formula	space group	system	method	remark	result
KPb2MnBr8	P2/m	-	HSE06	-	sizes of the largest moments within atomic spheres (Mn) 4.33 μB
AlHg2KS4	I222, orthorhombic	-	r2SCAN	-	longest distance from Al to its first shell of neighbours 2.271 Å
CaAgGa3	Cmcm	-	r2SCAN	-	electrons per atom (filled shells, Ag 4d) 9.7; band centre from the Fermi level (filled shells, Ag 4d) -5.55 eV; electrons per atom (filled shells, Ga 4s) 1.2; band centre from the Fermi level (filled shells, Ga 4s) -6.32 eV; electrons per atom (filled shells, Ga 4p) 2.4; band centre from the Fermi level (filled shells, Ga 4p) -3.23 eV
Ti3Ru2OsP3	Pnma	-	r2SCAN+rVV10	-	density 8.50 g/cm³; energy above competing phases -3 meV/atom; cohesive energy 6.33 eV/atom; states at Fermi level 0.67 per eV per atom
Ni4GeSi3	P21/m	-	r2SCAN	-	vibrational free energy (50 K) 45 meV/atom; vibrational free energy (100 K) 43 meV/atom; vibrational free energy (200 K) 32 meV/atom; vibrational free energy (298 K) 11 meV/atom; vibrational free energy (600 K) -94 meV/atom; vibrational free energy (1000 K) -292 meV/atom
glassy GeS (atomic ratio Ge:S = 48:52)	-	-	r2SCAN+rVV10	a learned potential made the glass	density 3.570 g/cm³; Young's modulus 32.145 GPa; mean coordination 2.927; mean bond length 2.347 Å; formation energy -0.182 eV/atom
YKO2	P6_3/mmc, hexagonal	-	r2SCAN shifted to the HSE06 gap	-	onset of direct absorption at 1 per μm 5.77 eV; computed onset above band gap 0.03 eV; onset of direct absorption at 10 per μm 5.91 eV; direct absorption at 589 nm 0.00 per μm; efficiency of an ideal solar cell 0.5 μm thick by direct absorption 0.0 %
SnCuDy	P6_3mc, hexagonal	electron transport	r2SCAN with spin–orbit coupling	The undoped crystal's own electrons and holes change the coefficient by 10 μV/K or more up to 10²¹ per cm³ at 300 K, up to 10²¹ at 600 K and up to 10²¹ at 900 K, and the second set's often at heavier doping and lower temperature too. Those values hang on the overlap, and on giving electrons and holes the same relaxation time. r2SCAN can close a real gap. In the DFT code and without spin-orbit coupling, HSE06 gives these bands no gap	highest power factor over relaxation time (300 K) 1.9 ×10¹⁰ W/(m K² s); highest power factor over relaxation time (600 K) 7.5 ×10¹⁰ W/(m K² s); highest power factor over relaxation time (900 K) 14 ×10¹⁰ W/(m K² s)
Bi2Cu2O2SSe	P4mm, tetragonal	-2.4% strain applied along the [001] axis	r2SCAN+D3(BJ)	without LO-TO splitting	highest zone-center phonon frequency 432 cm-1
AlNbxTa1−xO4 (x = 0.65)	C2/m, monoclinic	random mixed crystal	r2SCAN	-	volume 11.8 Å³/atom
CuNiSbS3	P212121	holes	HSE06 with spin–orbit coupling	-	Seebeck coefficient at 600 K (doping 1e+18 per cm³) 683 μV/K; Seebeck coefficient at 600 K (doping 1e+19 per cm³) 485 μV/K; Seebeck coefficient at 600 K (doping 1e+20 per cm³) 291 μV/K; Seebeck coefficient at 600 K (doping 1e+21 per cm³) 126 μV/K
HgBa(111) slab	Pm-3m, cubic	Ba-terminated, with Hg beneath	r2SCAN	-	work function 2.22 eV
ZnCoRhTa	F-43m, cubic	neutral zinc vacancy (V_Zn), 32-atom simulation cell	r2SCAN	-	mean outward shift of the defect site's first shell of neighbours -0.037 Å; largest shift of a host atom 0.050 Å
VCu3Se2S2	Cmm2, orthorhombic	-	r2SCAN	-	hole mass (along a) 0.81 m_e; hole mass (along c) 0.83 m_e; hole mass (along b) 0.85 m_e
rhombohedral perovskite AlBiO3	-	under biaxial strain of +0.8% in the (11-20) plane	DD-RSH-CAM	-	computed smallest direct gap 5.122 eV
Li7SbO6	R3	at 300 K	r2SCAN	-	frequency below which heat is carried (50%) 78 cm-1; frequency below which heat is carried (90%) 145 cm-1
GaAl3Ag4Zr4	Imm2, orthorhombic	-	PBEsol	doubtful: it relaxed to a cell whose proportions differ from the given one's by over 8%	volume 18.1 Å³/atom
In7Pt4La3(112) slab	C2/m, monoclinic	-	RPBE	-	adsorption energy of H by RPBE -0.20 eV; adsorption energy of OH by RPBE -0.97 eV; adsorption energy of H less that of OH by RPBE 0.77 eV
Pt3RhMg4	P4/mmm, tetragonal	-	r2SCAN	elastically unstable	density 10.7 g/cm³
InBi2S4F	C2/m, monoclinic	-	r2SCAN shifted to the HSE06 gap	-	computed onset above band gap 0.16 eV; onset of direct absorption at 10 per μm 3.25 eV; direct absorption at 589 nm 0.00 per μm; efficiency of an ideal solar cell 0.5 μm thick by direct absorption 7.9 %
NiBa2Si3	P-62m, hexagonal	neutral nickel vacancy (V_Ni), 1a position, fractional coordinates 0, 0, 0, nickel-rich environment	r2SCAN	-	formation energy 1.66 eV
CeZrGe2O8	I-4m2	-	HSE06	-	computed band gap 3.79 eV
LiBiF6	R-3	-	r2SCAN	-	electron mass (in the ab plane) 1.5 m_e; electron mass (along c) 1.2 m_e
Ti3B4	Immm	electrons	HSE06 with spin–orbit coupling	-	highest power factor over relaxation time (300 K) 0.058 ×10¹⁰ W/(m K² s); highest power factor over relaxation time (600 K) 0.30 ×10¹⁰ W/(m K² s); highest power factor over relaxation time (900 K) 0.56 ×10¹⁰ W/(m K² s)